Computed values

With DFT-LDA, we obtain for CdI2-type PtO2 a lowest optical phonon frequency at Γ (imaginary shown as negative) of 513.5 cm-1.